DFT results

1. tetragonal Sr3MoO5 (space group P4/mmm, tetragonal): r2SCAN+rVV10 conventional cell volume 134.7 Å³, number of formula units Z 1